hybrid DFT (HSE06) gives GaSn3C3N (Pm, monoclinic) a theoretical bandgap energy of 1.38 eV. hybrid DFT (HSE06) predicts that ScRe5 (C2/m) has a theoretical bandgap energy of 0.00 eV. rSCAN predicts that Li2Au2SeS (C2/m, monoclinic) (superlattice, 2/2 stacking) has a theoretical bandgap energy of 1.36 eV. hybrid DFT (HSE06) predicts that Sr2La2Cr3MoO12 (C2/m, monoclinic) has a theoretical bandgap energy of 1.38 eV. hybrid DFT (HSE06) gives Ca2TiO4 (Fddd) a theoretical bandgap energy of 5.26 eV. r²SCAN+rVV10 predicts that Rb2KSn2Cl7 (C2/m, monoclinic) has a theoretical bandgap energy of 2.99 eV. Experiment gives CoGa2O4 (spinel, Fd-3m) an optical gap of 3.55 eV (single crystal, pseudo-direct, optical absorption). PBE0 gives CoGa2O4 (Imma, orthorhombic) a theoretical bandgap energy of 3.36 eV. TM predicts that TaCo4Au (F-43m, cubic) has a theoretical bandgap energy of 0.00 eV.